F6 Mg3 S2 Si1 (P-3m1, trigonal) by SevenNet-l3i5+D3(BJ) (machine-learned potential) => unit cell volume 148.0 Å³, number of atoms in the cell 12
Pd2 Pt1 Sn4 (C2/m, monoclinic) by optPBE-vdW => unit cell volume 311.3 Å³, number of atoms in the cell 14
tetragonal BaTiO3 (P4mm, tetragonal) by MACE-MPA-0+D3(BJ) (machine-learned potential) => unit cell volume 65.19 Å³, number of atoms in the cell 5
Mg4Rh3Cu (R-3m) by PET-OMat-S (machine-learned potential) => unit cell volume (hexagonal axes) 363.3 Å³, number of formula units Z 3, volume per atom 15.14 Å³
In2B3P4As (R3m) by r2SCAN => unit cell volume (hexagonal axes, 30 atoms) 515.1 Å³, volume per atom 17.17 Å³
Ba4Se2STe (Pmmm) by rev-vdW-DF2 => unit cell volume (8 atoms) 302.1 Å³
Ge1 Li2 S4 Sr1 (I-42m, tetragonal) by r2SCAN => unit cell volume 336.8 Å³, number of formula units Z 2, volume per atom 21.05 Å³
Cr2 O6 Pt1 (P42/mnm, tetragonal) by r2SCAN => unit cell volume 178.4 Å³, number of formula units Z 2